[r²SCAN] Ba3YIrO6 in R-3c: rms atomic displacement of barium per Cartesian direction at 0 K = 0.035 Å, rms atomic displacement of yttrium per Cartesian direction at 0 K = 0.034 Å, rms atomic displacement of iridium per Cartesian direction at 0 K = 0.027 Å, rms atomic displacement of oxygen per Cartesian direction at 0 K = 0.058 Å
[r²SCAN+rVV10] monoclinic zirconium sulfide (ZrS3) in P21/m: rms atomic displacement of zirconium per Cartesian direction at 0 K = 0.036 Å, rms atomic displacement of sulfur per Cartesian direction at 0 K = 0.052 Å
[r²SCAN] Zr2Si in I4/mcm: rms atomic displacement of zirconium per Cartesian direction at 0 K = 0.034 Å, rms atomic displacement of silicon per Cartesian direction at 0 K = 0.047 Å
[r²SCAN] tetragonal zirconium titanium nitride (ZrTiN2) in P4/mmm: rms atomic displacement of zirconium per Cartesian direction at 0 K = 0.031 Å, rms atomic displacement of titanium per Cartesian direction at 0 K = 0.045 Å, rms atomic displacement of nitrogen per Cartesian direction at 0 K = 0.052 Å
[r²SCAN] monoclinic Tb2Te4O11 in C2/c: rms atomic displacement of terbium per Cartesian direction at 0 K = 0.032 Å, rms atomic displacement of tellurium per Cartesian direction at 0 K = 0.034 Å, rms atomic displacement of oxygen per Cartesian direction at 0 K = 0.060 Å
[r²SCAN] monoclinic YKRb2F6: rms atomic displacement of rubidium per Cartesian direction at 0 K = 0.057 Å, rms atomic displacement of potassium per Cartesian direction at 0 K = 0.059 Å, rms atomic displacement of yttrium per Cartesian direction at 0 K = 0.042 Å, rms atomic displacement of fluorine per Cartesian direction at 0 K = 0.080 Å
[r²SCAN] tetragonal LaOF in P4/nmm: rms atomic displacement of lanthanum per Cartesian direction at 0 K = 0.032 Å, rms atomic displacement of oxygen per Cartesian direction at 0 K = 0.057 Å, rms atomic displacement of fluorine per Cartesian direction at 0 K = 0.065 Å
[r²SCAN+rVV10] orthorhombic AgYBaTe2Se in Cmcm: rms atomic displacement of silver per Cartesian direction at 0 K = 0.048 Å, rms atomic displacement of barium per Cartesian direction at 0 K = 0.041 Å, rms atomic displacement of yttrium per Cartesian direction at 0 K = 0.042 Å, rms atomic displacement of tellurium per Cartesian direction at 0 K = 0.039 Å, rms atomic displacement of selenium per Cartesian direction at 0 K = 0.043 Å
[r²SCAN] orthorhombic europium hafnium sulfide (EuHfS3) in Pnma: rms atomic displacement of europium per Cartesian direction at 0 K = 0.040 Å, rms atomic displacement of hafnium per Cartesian direction at 0 K = 0.032 Å, rms atomic displacement of sulfur per Cartesian direction at 0 K = 0.052 Å
[r²SCAN] rhombohedral Y6SeO12 in R-3: rms atomic displacement of yttrium per Cartesian direction at 0 K = 0.035 Å, rms atomic displacement of selenium per Cartesian direction at 0 K = 0.031 Å, rms atomic displacement of oxygen per Cartesian direction at 0 K = 0.054 Å
[r²SCAN] Ca2MgP2 in Cmc21: rms atomic displacement of calcium per Cartesian direction at 0 K = 0.054 Å, rms atomic displacement of magnesium per Cartesian direction at 0 K = 0.056 Å, rms atomic displacement of phosphorus per Cartesian direction at 0 K = 0.052 Å
[r²SCAN] hexagonal titanium germanide (Ti5Ge3) in P63/mcm: rms atomic displacement of titanium per Cartesian direction at 0 K = 0.042 Å, rms atomic displacement of germanium per Cartesian direction at 0 K = 0.037 Å
[r²SCAN] monoclinic Ag2SiS3 in P21/c: rms atomic displacement of silver per Cartesian direction at 0 K = 0.057 Å, rms atomic displacement of silicon per Cartesian direction at 0 K = 0.051 Å, rms atomic displacement of sulfur per Cartesian direction at 0 K = 0.057 Å